{"compound": "thorium orthosilicate (ThSiO₄)", "space_group": "I4₁/a, tetragonal", "method": "r2SCAN", "shear elastic modulus [GPa]": 72, "E [GPa]": 192}
{"compound": "PaCrBiO₅", "space_group": "C2/c, monoclinic", "method": "r2SCAN+U", "energy separation to the next valence band of the same spin [eV]": 0.01}
{"compound": "RuNiBi₂O₆", "space_group": "P2₁/c, monoclinic", "method": "r2SCAN+U", "electron effective mass m_n* (density of states) [m0]": 8.7, "effective conduction band density of states (300 K) [per cm³]": 6.4e+20, "energy offset of the next same-spin conduction band [eV]": 0.01, "hole effective mass [m0]": 20, "DOS effective mass m*_DOS (holes) [m0]": 18, "valence-band effective DOS at room temperature [per cm³]": 2e+21}
{"compound": "YScRhCu", "space_group": "F-43m", "method": "r2SCAN", "shear elastic modulus [GPa]": 32.6, "E [GPa]": 88.7, "Poisson's ratio": 0.36, "crystal density [g/cm³]": 6.70, "bulk modulus of elasticity [GPa]": 105, "universal anisotropy index A^U": 0.08}
{"compound": "Al₀.₆₁Zr₀.₃₁Hf₀.₀₈O₁.₆₉₅ glass", "method": "r2SCAN+rVV10", "remark": "a learned potential made the glass", "average Born dynamical charge of aluminum [e]": 2.93, "average Born dynamical charge of hafnium [e]": 4.70, "average Born dynamical charge of oxygen [e]": -2.15, "average Born dynamical charge of zirconium [e]": 4.76}
{"compound": "C2/c BiVO4(010) on Cmce Bi2TeO6(010)", "method": "r2SCAN+rVV10 with HSE06 band edges", "valence-band edge of BiVO₄ above that of Bi₂TeO₆ [eV]": 0.526, "conduction-band edge of BiVO₄ above that of Bi₂TeO₆ [eV]": 0.699}
{"compound": "ZrLa₂PbO₆", "space_group": "R32, rhombohedral", "method": "r2SCAN+rVV10", "electron effective mass m* [m0]": 1.69}
{"compound": "praseodymium(II) oxide (PrO)", "space_group": "Fm3̄m, cubic", "method": "r2SCAN", "atomic volume [Å³ per atom]": 16.5}
{"compound": "SnZnSi₄O₁₀", "space_group": "P4/ncc, tetragonal", "method": "r2SCAN", "effective mass of conduction electrons within the a–b plane [m0]": 9.6, "electron effective mass m_e* along the c direction [m0]": 4.9}
{"compound": "hexagonal Ti(101̄0)/tetragonal NbO₂(100)", "method": "r2SCAN+rVV10", "shortest interfacial contact distance [Å]": 1.96, "dipole-induced potential shift at the interface [eV]": 0.06}
{"compound": "silver vanadium trioxide (AgVO₃)", "space_group": "R3̄, rhombohedral", "system": "calculated at 300 K", "method": "r2SCAN", "cutoff frequency for 50% of the phonon heat transport in 100 nm grains [1/cm]": 61, "cutoff frequency for 90% of the phonon heat transport in 100 nm grains [1/cm]": 303}
{"compound": "Al₂Mg₃Si₃O₁₂ garnet", "system": "substitutional Ti impurity at the Al site", "method": "HSE06", "(1+/0) level relative to the valence band maximum [eV]": 3.97, "(1+/0) level's depth below the conduction band minimum [eV]": 3.08, "(0/1-) level relative to the valence band maximum [eV]": 6.22, "(0/1-) level's depth below the conduction band minimum [eV]": 0.83}
{"compound": "Co₆Ta₂B", "space_group": "Fm3̄m, cubic", "system": "spin polarisation off", "method": "MS-B86bl", "atomic volume [Å³ per atom]": 11.0}
{"compound": "Al₅GaSbAs₅", "space_group": "P3m1, trigonal", "system": "under biaxial strain of -1.5% in the (0001) plane", "method": "GW (G0W0 from HSE06)", "theoretical direct band gap [eV]": 1.481}
{"compound": "TlZn₂KSb₂", "space_group": "P3̄m1, trigonal", "method": "r2SCAN+rVV10", "mean net atomic charge of K from Bader analysis [e]": 0.77, "mean net atomic charge of Zn from Bader analysis [e]": 0.23, "mean net atomic charge of Tl from Bader analysis [e]": 0.33, "mean net atomic charge of Sb from Bader analysis [e]": -0.78}
{"compound": "In₀.₆₇Mg₀.₁₉W₀.₁₄O₁.₆₁₅ glass", "method": "r2SCAN+rVV10", "remark": "a learned potential made the glass", "Cahill-Pohl lower limit to the thermal conductivity at room temperature [W m⁻¹ K⁻¹]": 0.86, "high-temperature limit of the Cahill-Pohl minimum thermal conductivity [W m⁻¹ K⁻¹]": 0.94, "longitudinal sound velocity [km/s]": 4.65, "v_T [km/s]": 2.34}
{"compound": "NbAg₃S₄", "space_group": "P4̄3m, cubic", "system": "substitutional Ho impurity at the Ag site", "method": "r2SCAN+rVV10 with HSE06 band edges", "0–0 transition energy for electron capture starting from charge state +1 [eV]": 1.47, "relaxation energy for electron capture in charge state +1 [eV]": 0.09, "luminescence band maximum for radiative capture of an electron by the defect with charge +1 [eV]": 1.38, "spectral width of the emission at room temperature (e⁻ capture, initial q = +1) [eV]": 0.16}
{"compound": "NbTlBa₂O₆", "space_group": "R3̄, rhombohedral", "system": "-0.8% uniaxial strain parallel to [0001]", "method": "PBEsol", "atomic volume [Å³ per atom]": 14.7}
{"compound": "half-Heusler YPdBi", "space_group": "F-43m", "system": "at 300 K", "method": "r2SCAN", "cubic force at classical thermal amplitudes (% of harmonic)": 17, "four-phonon percentage of the total scattering rate of heat-carrying phonons": 6, "tunnelling contribution as a percentage of thermal conductivity": 1}
{"compound": "NiSnTe3", "space_group": "Pnma", "method": "r2SCAN+rVV10", "theoretical electronic band gap [eV]": 0.00}
{"compound": "InTa₃", "space_group": "Pm3̄n, cubic", "method": "r2SCAN", "crystal density [g/cm³]": 14.69, "decomposition energy (negative if stable) [meV/atom]": 82, "cohesive energy [eV/atom]": 6.49, "density of states at the Fermi energy [per eV per atom]": 1.60}
{"compound": "Nb(110)/PbF₂(110) interface", "method": "r2SCAN+rVV10", "remark": "this method failed its lab check", "interfacial work of separation [J m⁻²]": 1.08, "effective work of adhesion min(W_sep, 2γ_metal) [J m⁻²]": 1.08, "wetting angle θ [°]": 124}
{"compound": "GaTi3VSe8", "space_group": "R3m", "method": "r2SCAN", "V_zz(Ga) [×10²¹ V/m²]": 1.95, "asymmetry parameter η of the Ga EFG tensor": 0.00, "Ga quadrupolar coupling constant C_Q (absolute value) [MHz]": 8.08, "frequency of the uppermost Ga NQR line [MHz]": 4.04, "V_zz(Ti) [×10²¹ V/m²]": 0.79, "asymmetry parameter η of the Ti EFG tensor": 0.44}
{"compound": "CuCsIF", "space_group": "P3m1, trigonal", "method": "r2SCAN+rVV10", "F 2p orbital occupancy per atom": 5.8, "F 2p-band center vs. VBM (occupied states) [eV]": -4.26}